First-principles data

1. Cd2Sn3O8 in C2/m: r²SCAN cell volume (26 atoms) 355.6 Å³
2. Ta2Pt2In in I4/mmm: GGA-PBEsol unit-cell volume (Z = 2) 175.1 Å³
3. Cr4AgHgSe8 in F-43m: DFT-LDA conventional cell volume 1154 Å³, number of formula units Z 4
4. HfSn2 in P4/mmm: r²SCAN cell volume V 71.94 Å³, number of atoms in the cell 3
5. Nb3Sb in Pm-3n: revPBE cell volume 151.6 Å³, number of formula units Z 2
6. Li2PbGeSe4 in I-42m: r²SCAN volume of the conventional unit cell 383.9 Å³, number of atoms in the cell 16
7. Li4CdP2 in R-3m: PET-MAD-S 1.6 (machine-learned potential) conventional cell volume (hexagonal axes) 402.8 Å³, number of atoms in the cell 21
8. YFeRu in Imma: r²SCAN cell volume 207.5 Å³, number of formula units Z 4, volume per atom 17.29 Å³
9. Cd2ZnS2Se in Imm2: PET-OMat-S (machine-learned potential) unit cell volume (Z = 2) 302.4 Å³, volume per atom 25.20 Å³
10. Ca2ZnO3 in Immm: PET-OMat-S (machine-learned potential) volume of the unit cell 153.7 Å³, number of atoms in the cell 12, volume per atom 12.81 Å³
11. NiSiP2 in P-4m2: r2SCAN-L unit cell volume 67.02 Å³, number of formula units Z 1, volume per atom 16.76 Å³
12. Ba2Pb in Pnma: r2SCAN+rVV10 volume of the unit cell (12 atoms) 528.1 Å³
13. ZrAuZn in I4mm: MS-B86bl unit cell volume 106.1 Å³, number of atoms in the cell 6, volume per atom 17.69 Å³
14. Rh2AgGe in Fm-3m: PBEsol+SOC unit cell volume 228.3 Å³, number of atoms in the cell 16
15. 1T-HfSe2 in P-3m1: SevenNet-l3i5+D3(BJ) (machine-learned potential) unit cell volume (3 atoms) 73.47 Å³, volume per atom 24.49 Å³
16. Sc3InO in Pm-3m: GGA-PBEsol unit cell volume 85.02 Å³, number of formula units Z 1